Simulation summary

Hf3O3N2 in Cm, O vacancy, site 2a at 0.91 0 0.82
functional: r2SCAN with HSE06 band edges
no. of unpaired e⁻ (charge +2): 0.00
no. of unpaired e⁻ (charge +1): 1
no. of unpaired e⁻ (charge 0): 0.00
no. of unpaired e⁻ (charge -1): 1
no. of unpaired e⁻ (charge -2): 0.00

CaCu2F6 in I4/mmm, #139
functional: r²SCAN
V/N: 12.2 Å³/atom

C in Fd-3m, vacancy of C next to interstitial H
functional: HSE
remark: v_C–H_i(-3) may not be converged
transition level ε(2−/3−) measured from the VBM: 5.28 eV
transition level ε(2−/3−) measured down from the CBM: 0.03 eV

BaWF6 in C2/m, #12
functional: r2SCAN+U shifted to the HSE06 gap
RI (long-wavelength limit): 1.61
optical permittivity ε_opt: 2.61
n(589 nm): 1.63
double refraction at long wavelengths: 0.049
birefringence Δn at 589 nm: 0.053
direct absorption onset at α = 1 μm⁻¹: 5.64 eV

BaZn2AlSn in I4mm, #107
functional: r²SCAN
elastic stiffness C11: 86.4 GPa
elastic stiffness C12: 27.5 GPa
elastic stiffness C13: 36.3 GPa
elastic stiffness C33: 83.2 GPa
elastic stiffness C44: 26.6 GPa
elastic stiffness C66: 30.2 GPa

PdB in Cmcm
functional: HISS
V/N: 10.2 Å³/atom

RbMgAlF6 in Imma, #74
functional: r²SCAN
calculated Eg: 7.58 eV

Na2LiGaSb2 in Ibam, #72
functional: r2SCAN+rVV10
calculated Eg (with SOC): 0.00 eV

La3Mg2Ag3In in Amm2, #38
functional: r²SCAN
interband part of Im ε(ω) at a photon energy of 3 eV: 8.0
interband part of Im ε(ω) at a photon energy of 5 eV: 5.1

BaSr2MgI8 in P2/m, #10
functional: r2SCAN+rVV10
E_above_hull: 76 meV atom⁻¹
cohesive energy: 3.36 eV per atom
volumetric mass density: 4.22 g/cm3
formation energy per atom including spin-orbit coupling: -1.709 eV per atom

Sr3NiRhO6 in R-3c, (11-20) surface, ending in 2 Sr over 2 O
functional: r²SCAN
surface relaxation Δz of the outer Sr atoms (relative to the slab center, outward positive): -0.15 Å

Tl2Ni3F8 in C2/m, #12
functional: HSE
largest absolute integrated magnetization in any Ni atomic sphere: 1.75 μ_B

Na6AtBr5 in C2/m, #12
functional: HSE
calculated smallest valence-to-conduction band separation at the same k-point: 4.54 eV
calculated Eg (with SOC): 3.92 eV
calculated smallest same-k valence-to-conduction gap with SOC: 3.92 eV

ZrAuCu4 in F-43m, -0.8% biaxial strain in the (111) plane
functional: PET-MAD-S 1.6 (machine-learned potential)
wavenumber of the lowest-lying optical phonon at the Brillouin zone centre (negative if imaginary): 102.0 cm-1

BaPaPO2 in P4mm, #99
functional: r²SCAN
formation energy: -2.79 eV per atom

clinoenstatite-type MgGeO3, inner-shell 1s electrons of O atoms
functional: HSE
EB measured from E_VBM: 527.63 eV

Cs2PdF6 in Fm-3m, #225
functional: r²SCAN
Fröhlich coupling constant α for electrons: 12.2
hole polaron coupling constant (Froehlich alpha): 18.5
mean longitudinal optical phonon energy: 20 meV

La2Ru2Ga in Cmce, #64
functional: r²SCAN
La 5d partial density of states at the Fermi level per eV per La atom: 0.54
La 4f partial density of states at the Fermi level per eV per La atom: 0.046
Ru 4d partial density of states at the Fermi level per eV per Ru atom: 0.51
Ga 4s partial density of states at the Fermi level per eV per Ga atom: 0.027
Ga 4p partial density of states at the Fermi level per eV per Ga atom: 0.32

Na3Ca3AsSb2 in P-62m, #189
functional: HSE
calculated Eg: 1.75 eV

Rh5InAl4 in P4/mmm, #123
functional: r²SCAN
a-axis resistivity at 300 K: 6.2 μΩ-cm
resistivity ρc at T = 300 K: 7.0 μΩ-cm

TaSn2S3Te3 in Cm, #8
functional: rev-vdW-DF2
electronic DOS in a window of about ±0.4 eV centered on the Fermi energy: 0.472 states/eV per atom

LaHfNbO5 in Pbam, #55
functional: r²SCAN
V/N: 13.7 Å³/atom

Ga5As3S3 in Pmm2, #25
functional: r²SCAN
optical permittivity ε_opt: 7.90
ionic dielectric constant: 3.20
refr. index: 2.81
optical birefringence: 0.115
below-bandgap Fresnel reflectance: 0.226
electronic polarizability: 41.8 Å³ per formula unit

LaB2C in R-3m
functional: r²SCAN
formation energy: -0.52 eV per atom